DFT results

With HSE, we obtain for Ba4GaTaO8 (No. 65) a formation energy of -2.79 eV/atom.
Calculations on B8SbAs5P2 (No. 6) with r²SCAN yield a formation energy of -0.11 eV/atom.
Calculations on CrV2NbN4 (No. 119) with PET-OMat-S (machine-learned potential) yield a formation energy of -0.83 eV/atom.
Calculations on LaHfN2 (No. 166) with r²SCAN yield a formation energy of -1.78 eV/atom.
In the lab, PdS (P42/m) shows a formation enthalpy of -75 kJ/mol. Calculations on vysotskite (PdS) with BLYP yield a formation energy of -0.35 eV/atom.
Calculations on ordered W0.5Mo0.5S4 (No. 1) with r2SCAN+rVV10 yield a formation energy of -0.55 eV/atom.
Calculations on CaPdCuZn (R3m) with SOGGA yield a formation energy of -0.32 eV/atom.
Calculations on ZrNb6 (No. 148) with r²SCAN yield a formation energy of 0.05 eV/atom.
With r2SCAN+rVV10, we obtain for Sr2B6O11 (No. 2) a formation energy of -2.77 eV/atom.
With GGA-PBEsol, we obtain for ordered Mg0.75Zn0.25O (No. 187) a formation energy of -2.43 eV/atom.
With r²SCAN, we obtain for MnPdGe (No. 189) a formation energy of -0.40 eV/atom.
With r²SCAN, we obtain for ordered Mo0.75W0.25Se3 (No. 148) a formation energy of -0.29 eV/atom.
Calculations on PrGaSe2 (No. 6) with PET-OMat-S (machine-learned potential) yield a formation energy of -1.32 eV/atom.
With SevenNet-0 (machine-learned potential), we obtain for Ti8Co3Cu5 (No. 99) a formation energy of -0.18 eV/atom.
Calculations on Zr2VRu5B2 (No. 127) with r²SCAN yield a formation energy of -0.69 eV/atom.
With r²SCAN, we obtain for Rb2Li4Ac2BiSb3 (No. 8) a formation energy of -0.95 eV/atom.
With r²SCAN, we obtain for Be2GaAl5Si2N10 (No. 4) a formation energy of -1.41 eV/atom.
Calculations on K6NaAlGeO7 (No. 198) with HSE yield a formation energy of -1.75 eV/atom.
In experiments on LiAlSi2O6 (spodumene, C2/c), the formation enthalpy is -3053.5 kJ/mol (298.15 K). Calculations on LiAlSi2O6 (P21/c) with r²SCAN yield a formation energy of -3.03 eV/atom.
Calculations on W5Ag (Cmmm) with BEEF-vdW yield a formation energy of 0.48 eV/atom.
Calculations on KLi2SnF8 (P-1) with r²SCAN yield a formation energy of -2.73 eV/atom.
With r²SCAN, we obtain for ZnBe3Te4 (No. 215) a formation energy of -0.47 eV/atom.
With HSE, we obtain for B2NP (Pmc21) (remark: doubtful: it includes the strain energy of another functional's geometry) a formation energy of -0.42 eV/atom.
With r²SCAN, we obtain for FeInUS3 (No. 63) a formation energy of -1.06 eV/atom.
Calculations on GeH3SCl3 (No. 8) with r2SCAN+rVV10 yield a formation energy of -0.59 eV/atom.
With HSE, we obtain for CuHg2AlS4 (No. 82) a formation energy of -0.61 eV/atom.
With HSE, we obtain for CdGe2SeTe2 (No. 156) (remark: doubtful: it includes the strain energy of another functional's geometry) a formation energy of -0.20 eV/atom.
Calculations on Cs2W3O9(TeO3) (No. 173) with B3LYP yield a formation energy of -2.16 eV/atom.
With PET-OMAD-S (machine-learned potential), we obtain for ScMoSnN (No. 164) a formation energy of -0.80 eV/atom.
With r²SCAN, we obtain for Mg5In2Sn (No. 139) a formation energy of -0.12 eV/atom.
Calculations on La2Al2TeSe3 (Pm) with BLYP (remark: doubtful: it includes the strain energy of another functional's geometry) yield a formation energy of -1.37 eV/atom.
With r²SCAN, we obtain for Nd2Zn15Ge2 (No. 166) a formation energy of -0.23 eV/atom.